Simulation summary

Formula & Symmetry & System & Method & Result & experiment \\
\hline
NiP2S6 & C2, monoclinic & T/K = 300 & r2SCAN+rVV10 & lattice thermal conductivity κL 8.6 W/(m K); kL (no isotope scattering) 8.6 W/(m K); κL at 100 nm grain size 4.8 W/(m K); lattice thermal diffusivity 4.9 mm²/s; constant-volume heat capacity 1.74 MJ/(m³ K); heat-capacity-weighted relative anharmonic linewidth (% of phonon frequency) 0.87 & - \\
rubidium cobalt trichloride & P63/mmc, hexagonal & T/K = 300 & r2SCAN+U+rVV10 & κL along a 0.65 W/(m K); lattice thermal conductivity along the b axis 0.65 W/(m K); lattice thermal conductivity κl in the c direction 2.6 W/(m K) & - \\
2H-gallium antimonide & - & T/K = 300 & r2SCAN+rVV10 & lattice thermal conductivity κL 29 W/(m K); kL (no isotope scattering) 30 W/(m K); κL at 100 nm grain size 10 W/(m K); lattice thermal diffusivity 21 mm²/s; constant-volume heat capacity 1.39 MJ/(m³ K); heat-capacity-weighted relative anharmonic linewidth (% of phonon frequency) 0.51 & GaSb (F-43m): thermal conductivity 32 W/(m K) \\
Ba2S3 & I41md, tetragonal & T/K = 300 & r2SCAN+rVV10 & κL along a 0.98 W/(m K); lattice thermal conductivity along the b axis 0.98 W/(m K); lattice thermal conductivity κl in the c direction 0.59 W/(m K) & - \\
dibarium silicide & Fm-3m, cubic & T/K = 300 & r²SCAN & lattice thermal conductivity κL 3.9 W/(m K); kL (no isotope scattering) 4.0 W/(m K); κL at 100 nm grain size 2.5 W/(m K); lattice thermal diffusivity 4.1 mm²/s; constant-volume heat capacity 0.95 MJ/(m³ K); heat-capacity-weighted relative anharmonic linewidth (% of phonon frequency) 3.7 & - \\
CrMoSe2S2 & P-6m2, hexagonal & T/K = 600 & r2SCAN+rVV10 & lattice thermal conductivity κL 20 W/(m K); kL (no isotope scattering) 22 W/(m K); κL at 100 nm grain size 12 W/(m K); lattice thermal diffusivity 9.7 mm²/s; constant-volume heat capacity 2.11 MJ/(m³ K); heat-capacity-weighted relative anharmonic linewidth (% of phonon frequency) 0.93 & - \\
Cu2CdSnTeSe3 & Cm, monoclinic & T/K = 300 & r2SCAN+rVV10 & κL along a 4.3 W/(m K); lattice thermal conductivity along the b axis 4.3 W/(m K); lattice thermal conductivity κl in the c direction 3.9 W/(m K) & - \\
FeSbO2F2 & C2/c, monoclinic & T/K = 600 & r2SCAN+U & lattice thermal conductivity κL 3.2 W/(m K); kL (no isotope scattering) 3.2 W/(m K); κL at 100 nm grain size 2.6 W/(m K); lattice thermal diffusivity 1.1 mm²/s; constant-volume heat capacity 2.95 MJ/(m³ K); heat-capacity-weighted relative anharmonic linewidth (% of phonon frequency) 4.8 & - \\
Al4SiC4 & P63mc, hexagonal & T/K = 300 & r²SCAN & κL along a 32 W/(m K); lattice thermal conductivity along the b axis 32 W/(m K); lattice thermal conductivity κl in the c direction 20 W/(m K) & - \\
WMoSe4 & P-3m1 & at 600 K & r2SCAN+rVV10 & lattice thermal conductivity κL 17 W/(m K); kL (no isotope scattering) 18 W/(m K); κL at 100 nm grain size 9.9 W/(m K); lattice thermal diffusivity 8.8 mm²/s; constant-volume heat capacity 1.96 MJ/(m³ K); heat-capacity-weighted relative anharmonic linewidth (% of phonon frequency) 0.56 & - \\
Al2(SeO3)3 & P63/m & at 600 K & r²SCAN & κL along a 1.5 W/(m K); lattice thermal conductivity along the b axis 1.5 W/(m K); lattice thermal conductivity κl in the c direction 5.6 W/(m K) & - \\
MgCdO2 & Cm & at 600 K & r²SCAN & lattice thermal conductivity κL 6.5 W/(m K); kL (no isotope scattering) 6.6 W/(m K); κL at 100 nm grain size 4.7 W/(m K); lattice thermal diffusivity 2.3 mm²/s; constant-volume heat capacity 2.80 MJ/(m³ K); heat-capacity-weighted relative anharmonic linewidth (% of phonon frequency) 2.4 & - \\
CdI2-type nickel dioxide & - & T/K = 300 & r2SCAN+U+rVV10 & κL along a 410 W/(m K); lattice thermal conductivity along the b axis 410 W/(m K); lattice thermal conductivity κl in the c direction 5.6 W/(m K) & - \\
Al5P3S3 & Pmm2, orthorhombic & T/K = 600 & r²SCAN & lattice thermal conductivity κL 11 W/(m K); kL (no isotope scattering) 11 W/(m K); κL at 100 nm grain size 6.8 W/(m K); lattice thermal diffusivity 6.0 mm²/s; constant-volume heat capacity 1.85 MJ/(m³ K); heat-capacity-weighted relative anharmonic linewidth (% of phonon frequency) 1.3 & - \\
Ba5SrS6 & C2/m, monoclinic & T/K = 300 & r2SCAN+rVV10 & κL along a 4.9 W/(m K); lattice thermal conductivity along the b axis 4.7 W/(m K); lattice thermal conductivity κl in the c direction 5.0 W/(m K) & - \\
Ca10(O2)(PO4)6 & P-3 & at 300 K & r²SCAN & κL along a 1.6 W/(m K); lattice thermal conductivity along the b axis 1.6 W/(m K); lattice thermal conductivity κl in the c direction 1.8 W/(m K) & - \\
double perovskite Ca2MgTeO6 & - & T/K = 600 & r²SCAN & lattice thermal conductivity κL 3.2 W/(m K); kL (no isotope scattering) 3.2 W/(m K); κL at 100 nm grain size 2.7 W/(m K); lattice thermal diffusivity 0.98 mm²/s; constant-volume heat capacity 3.28 MJ/(m³ K); heat-capacity-weighted relative anharmonic linewidth (% of phonon frequency) 4.4 & - \\
Nd2SnS5 & Pbam, orthorhombic & T/K = 600 & r²SCAN & lattice thermal conductivity κL 1.4 W/(m K); kL (no isotope scattering) 1.5 W/(m K); κL at 100 nm grain size 1.3 W/(m K); lattice thermal diffusivity 0.79 mm²/s; constant-volume heat capacity 1.83 MJ/(m³ K); heat-capacity-weighted relative anharmonic linewidth (% of phonon frequency) 4.7 & - \\
cobalt metaphosphate & C2/c, monoclinic & T/K = 600 & r2SCAN+U & lattice thermal conductivity κL 2.7 W/(m K); kL (no isotope scattering) 2.7 W/(m K); κL at 100 nm grain size 2.5 W/(m K); lattice thermal diffusivity 0.89 mm²/s; constant-volume heat capacity 3.08 MJ/(m³ K); heat-capacity-weighted relative anharmonic linewidth (% of phonon frequency) 4.3 & - \\
monoclinic nickel diphosphide & - & T/K = 300 & r²SCAN & κL along a 34 W/(m K); lattice thermal conductivity along the b axis 50 W/(m K); lattice thermal conductivity κl in the c direction 58 W/(m K) & - \\
LiSm2OsO6 & P21/c, monoclinic & T/K = 600 & r²SCAN & κL along a 1.9 W/(m K); lattice thermal conductivity along the b axis 1.9 W/(m K); lattice thermal conductivity κl in the c direction 2.0 W/(m K) & - \\
stannite CuZn2InS4 & I-42m, tetragonal & T/K = 300 & r²SCAN & κL along a 14 W/(m K); lattice thermal conductivity along the b axis 14 W/(m K); lattice thermal conductivity κl in the c direction 13 W/(m K) & - \\
Zn4MnTe4Se & I-4 & at 300 K & r2SCAN+rVV10 & lattice thermal conductivity κL 8.8 W/(m K); kL (no isotope scattering) 9.0 W/(m K); κL at 100 nm grain size 3.5 W/(m K); lattice thermal diffusivity 6.1 mm²/s; constant-volume heat capacity 1.45 MJ/(m³ K); heat-capacity-weighted relative anharmonic linewidth (% of phonon frequency) 1.0 & - \\
BaLu2Te4 & Pnma, orthorhombic & T/K = 600 & r2SCAN+rVV10 & lattice thermal conductivity κL 0.96 W/(m K); kL (no isotope scattering) 0.96 W/(m K); κL at 100 nm grain size 0.80 W/(m K); lattice thermal diffusivity 0.79 mm²/s; constant-volume heat capacity 1.22 MJ/(m³ K); heat-capacity-weighted relative anharmonic linewidth (% of phonon frequency) 2.7 & - \\